Calculated properties

We ran DFT (PBEsol) on ordered AgIn0.5Ga0.5O2 in P-6m2, No. 187 (remark: doubtful) and found that its κph ∥ c at room temperature is 14.93 W/mK.